First-principles data

KBS2O8 (P4/ncc) | r2SCAN | incompressibility 27 GPa
Tm3Ru2Ge3 (Cmcm) | r2SCAN | incompressibility 117 GPa
Zn11NiSc (C2/m) | r2SCAN | incompressibility 104 GPa
Ir2CoMoTa2Si3 (Amm2) | MACE-MPA-0 (machine-learned potential) | incompressibility 252 GPa
BiNbTi2 (P4/mmm) | r2SCAN | incompressibility 126 GPa
perovskite GaYO3 | PBEsol | incompressibility 193 GPa
Sn3GaSc2 (I4_1/amd) | r2SCAN | incompressibility 72 GPa
MgNiAs2O6 (P1) | r2SCAN+U | incompressibility 91 GPa